DFT results

Within r²SCAN, rhombohedral LaNiPtZn (#160) is found to have a small-sphere absorption in water over the 400–700 nm range of 19 μm²/μm³ and a small-sphere absorption in water over the 700–1350 nm range of 5.5 μm²/μm³.

tetragonal CoPt<sub>4</sub> (#87) was studied in r²SCAN, where its small-sphere absorption in water over the 400–700 nm range equals 11 μm²/μm³ and its small-sphere absorption in water over the 700–1350 nm range equals 2.8 μm²/μm³.

tetragonal Zr<sub>3</sub>NbZn<sub>2</sub> (#123) was studied in r²SCAN, where its small-sphere absorption in water over the 400–700 nm range equals 13 μm²/μm³ and its small-sphere absorption in water over the 700–1350 nm range equals 5.4 μm²/μm³.

tetragonal CoIr<sub>2</sub>Ga<sub>3</sub> (#123) was studied in r²SCAN, where its small-sphere absorption in water over the 400–700 nm range equals 16 μm²/μm³ and its small-sphere absorption in water over the 700–1350 nm range equals 5.7 μm²/μm³.

tetragonal LaZnGa<sub>6</sub> (#123) was studied in r²SCAN, where its small-sphere absorption in water over the 400–700 nm range equals 10 μm²/μm³ and its small-sphere absorption in water over the 700–1350 nm range equals 3.5 μm²/μm³.

tetragonal Sr<sub>3</sub>MgGa<sub>2</sub> (#123) was studied in r²SCAN, where its small-sphere absorption in water over the 400–700 nm range equals 34 μm²/μm³ and its small-sphere absorption in water over the 700–1350 nm range equals 5.8 μm²/μm³.

Within r²SCAN, cubic La<sub>3</sub>Ni<sub>6</sub>Zn<sub>2</sub> (#229) is found to have a small-sphere absorption in water over the 400–700 nm range of 14 μm²/μm³ and a small-sphere absorption in water over the 700–1350 nm range of 3.7 μm²/μm³.

tetragonal silver arsenide (#139) was studied in r²SCAN, where its small-sphere absorption in water over the 400–700 nm range equals 18 μm²/μm³ and its small-sphere absorption in water over the 700–1350 nm range equals 6.1 μm²/μm³.

orthorhombic C<sub>6</sub>HN<sub>2</sub>OS<sub>4</sub> (#43) was studied in r²SCAN+rVV10, where its small-sphere absorption in water over the 400–700 nm range equals 12 μm²/μm³ and its small-sphere absorption in water over the 700–1350 nm range equals 1.6 μm²/μm³.

Within r²SCAN, tetragonal Y<sub>2</sub>AlSnC (#123) is found to have a small-sphere absorption in water over the 400–700 nm range of 16 μm²/μm³ and a small-sphere absorption in water over the 700–1350 nm range of 6.7 μm²/μm³.

rhombohedral CaCu<sub>5</sub>In (#166) was studied in r²SCAN, where its small-sphere absorption in water over the 400–700 nm range equals 22 μm²/μm³ and its small-sphere absorption in water over the 700–1350 nm range equals 2.8 μm²/μm³.

trigonal CeMg<sub>2</sub>P<sub>2</sub> (#164) was studied in r²SCAN, where its small-sphere absorption in water over the 400–700 nm range equals 7.5 μm²/μm³ and its small-sphere absorption in water over the 700–1350 nm range equals 13 μm²/μm³.

Within r²SCAN, monoclinic Y<sub>3</sub>Au<sub>4</sub>Ga<sub>7</sub> (#12) is found to have a small-sphere absorption in water over the 400–700 nm range of 16 μm²/μm³ and a small-sphere absorption in water over the 700–1350 nm range of 3.5 μm²/μm³.

Within r²SCAN, tetragonal Li<sub>2</sub>RhPtCd<sub>2</sub>In<sub>2</sub> (#115) is found to have a small-sphere absorption in water over the 400–700 nm range of 28 μm²/μm³ and a small-sphere absorption in water over the 700–1350 nm range of 3.3 μm²/μm³.

Within r²SCAN, SrSc2S3 (P-3m1) is found to have a small-sphere absorption in water over the 400–700 nm range of 34 μm²/μm³ and a small-sphere absorption in water over the 700–1350 nm range of 13 μm²/μm³.

tetragonal LaZn<sub>11</sub> (#141) was studied in r²SCAN, where its small-sphere absorption in water over the 400–700 nm range equals 8.8 μm²/μm³ and its small-sphere absorption in water over the 700–1350 nm range equals 2.8 μm²/μm³.

Within r²SCAN, tetragonal Ta<sub>5</sub>RuRh<sub>4</sub> (#123) is found to have a small-sphere absorption in water over the 400–700 nm range of 10 μm²/μm³ and a small-sphere absorption in water over the 700–1350 nm range of 6.2 μm²/μm³.

monoclinic La<sub>6</sub>P<sub>3</sub>TeS<sub>2</sub> (#12) was studied in r²SCAN+rVV10, where its small-sphere absorption in water over the 400–700 nm range equals 8.4 μm²/μm³ and its small-sphere absorption in water over the 700–1350 nm range equals 23 μm²/μm³.

orthorhombic LaInGe (#63) was studied in r²SCAN, where its small-sphere absorption in water over the 400–700 nm range equals 13 μm²/μm³ and its small-sphere absorption in water over the 700–1350 nm range equals 4.0 μm²/μm³.

Cs3Sn4Cl12 (Im-3m) was studied in r²SCAN+rVV10, where its small-sphere absorption in water over the 400–700 nm range equals 4.3 μm²/μm³ and its small-sphere absorption in water over the 700–1350 nm range equals 2.6 μm²/μm³.

tetragonal Sc<sub>2</sub>HfAs<sub>2</sub> (#127) was studied in r²SCAN, where its small-sphere absorption in water over the 400–700 nm range equals 14 μm²/μm³ and its small-sphere absorption in water over the 700–1350 nm range equals 6.1 μm²/μm³.

Within r²SCAN+rVV10, MnGeON (P4/nmm) is found to have a small-sphere absorption in water over the 400–700 nm range of 9.5 μm²/μm³ and a small-sphere absorption in water over the 700–1350 nm range of 2.7 μm²/μm³.

Within r²SCAN, tetragonal Er<sub>2</sub>Cu<sub>2</sub>In (#127) is found to have a small-sphere absorption in water over the 400–700 nm range of 20 μm²/μm³ and a small-sphere absorption in water over the 700–1350 nm range of 5.3 μm²/μm³.

hexagonal CaRh<sub>3</sub>ZnSi (#187) was studied in r²SCAN, where its small-sphere absorption in water over the 400–700 nm range equals 24 μm²/μm³ and its small-sphere absorption in water over the 700–1350 nm range equals 4.7 μm²/μm³.